DFT results

[r2SCAN meta-GGA] Sc2Zn7 [Cmcm]: energy above hull = 5 meV/atom, cohesive energy = 2.37 eV/atom, states at Fermi level = 0.32 per eV per atom, unenhanced Sommerfeld coefficient = 6.75 mJ/(mol K²), density = 6.45 g/cm³
[r2SCAN meta-GGA] SrAu2In3 [C2/m]: energy above hull = 48 meV/atom, cohesive energy = 3.16 eV/atom, states at Fermi level = 0.38 per eV per atom, unenhanced Sommerfeld coefficient = 5.40 mJ/(mol K²), density = 9.11 g/cm³, formation energy with spin-orbit coupling = -0.533 eV/atom
[r2SCAN meta-GGA] K4CuPu3O12 [Im-3m]: energy above hull = 73 meV/atom, cohesive energy = 4.88 eV/atom, states at Fermi level = 0.18 per eV per atom, unenhanced Sommerfeld coefficient = 8.6 mJ/(mol K²), density = 6.40 g/cm³, formation energy with spin-orbit coupling = -2.399 eV/atom
[r2SCAN meta-GGA] V3Co4Zn [P4/mmm]: energy above hull = 44 meV/atom, cohesive energy = 4.41 eV/atom, states at Fermi level = 0.67 per eV per atom, unenhanced Sommerfeld coefficient = 12.64 mJ/(mol K²), density = 7.96 g/cm³
[r2SCAN meta-GGA] YRh2Ga2 [P4/nmm]: energy above hull = 10 meV/atom, cohesive energy = 5.01 eV/atom, states at Fermi level = 0.46 per eV per atom, unenhanced Sommerfeld coefficient = 5.40 mJ/(mol K²), density = 8.13 g/cm³
[r2SCAN meta-GGA] TaMnNi [Imma]: energy above hull = 66 meV/atom, cohesive energy = 5.46 eV/atom, states at Fermi level = 1.03 per eV per atom, unenhanced Sommerfeld coefficient = 7.26 mJ/(mol K²), density = 12.14 g/cm³, formation energy with spin-orbit coupling = -0.180 eV/atom
[r2SCAN meta-GGA] V3W2Mo [Cmmm]: energy above hull = 22 meV/atom, cohesive energy = 6.01 eV/atom, states at Fermi level = 0.89 per eV per atom, unenhanced Sommerfeld coefficient = 12.54 mJ/(mol K²), density = 11.74 g/cm³, formation energy with spin-orbit coupling = -0.074 eV/atom
[r2SCAN meta-GGA] Mg3Ir4Ge4 [Immm]: energy above hull = 100 meV/atom, cohesive energy = 4.87 eV/atom, states at Fermi level = 0.26 per eV per atom, unenhanced Sommerfeld coefficient = 6.7 mJ/(mol K²), density = 10.7 g/cm³, formation energy with spin-orbit coupling = -0.381 eV/atom
[r2SCAN meta-GGA] CaLa2CoSn [P4/mmm]: energy above hull = 128 meV/atom, cohesive energy = 3.95 eV/atom, states at Fermi level = 0.51 per eV per atom, unenhanced Sommerfeld coefficient = 6.00 mJ/(mol K²), density = 5.73 g/cm³, formation energy with spin-orbit coupling = -0.361 eV/atom
[r2SCAN meta-GGA] V2WCo9 [R3m]: energy above hull = 68 meV/atom, cohesive energy = 4.97 eV/atom, states at Fermi level = 0.59 per eV per atom, unenhanced Sommerfeld coefficient = 16.6 mJ/(mol K²), density = 10.27 g/cm³, formation energy with spin-orbit coupling = 0.016 eV/atom
[r2SCAN meta-GGA] Zr3IrPd [Cmcm]: energy above hull = 69 meV/atom, cohesive energy = 6.32 eV/atom, states at Fermi level = 0.89 per eV per atom, unenhanced Sommerfeld coefficient = 10.50 mJ/(mol K²), density = 9.96 g/cm³, formation energy with spin-orbit coupling = -0.660 eV/atom
[r2SCAN+rVV10] CsYCu2Sb2 [P-3m1]: energy above hull = 16 meV/atom, cohesive energy = 3.82 eV/atom, states at Fermi level = 0.15 per eV per atom, unenhanced Sommerfeld coefficient = 2.16 mJ/(mol K²), density = 5.98 g/cm³, formation energy with spin-orbit coupling = -0.659 eV/atom